DFT results

Within r2SCAN+rVV10, C6H6Cl2FeN2S2(201) (C2/c, #15) (top layer H, then H, C, C (out of CCl), Cl (out of CCl), H, S, N and FeC2) is found to have a local magnetic moment of the topmost Fe atoms of 3.44 μB. Within r2SCAN + spin-orbit coupling, valence-band holes in cesium hypophosphite (Pnma, #62) (remark: The holes are so heavy that they may hop rather than move in bands, which the calculation assumes) is found to have an absolute Seebeck coefficient S(T = 300 K) at doping level N = 1e+18 cm⁻³ of 761 μV K⁻¹, an absolute Seebeck coefficient S(T = 300 K) at doping level N = 1e+19 cm⁻³ of 562 μV K⁻¹, an absolute Seebeck coefficient S(T = 300 K) at doping level N = 1e+20 cm⁻³ of 364 μV K⁻¹ and an absolute Seebeck coefficient S(T = 300 K) at doping level N = 1e+21 cm⁻³ of 164 μV K⁻¹. indium arsenide was studied in HSE06+D3, where its εs equals 14. Measurements on it find a static permittivity of 15.1 (zincblende, 300 K). Within PBE0+SOC, BiGaF6 (R-3, #148) ((11-20) in-plane biaxial strain of +0.5%) (remark: without LO-TO splitting) is found to have a highest phonon wavenumber at q = 0 (without LO–TO splitting) of 603 cm⁻¹. Within r2SCAN, Sc4Hf3O12 (P-1) is found to have a lattice thermal conductivity along the most conductive direction at 600 K (BTE, r2SCAN) of 2.15 W m⁻¹ K⁻¹. Within r2SCAN, HfIr (Cmcm, #63) is found to have an absorption cross section per unit volume of a small sphere in water from 400 to 700 nm of 13 μm²/μm³ and an absorption cross section per unit volume of a small sphere in water from 700 to 1350 nm of 4.3 μm²/μm³. Pb6CdS7 (I4/mmm, #139) was studied in r2SCAN, where its minimum optical phonon frequency ω_min at the Γ point (imaginary modes negative) equals -64.84 cm⁻¹. Within r2SCAN, with independent particles, AcIn5 (P6/mmm) is found to have a thin-film extinction coefficient (k) at λ = 248 nm of 2.51 and a Re(ñ) of the film at 248 nm of 0.78.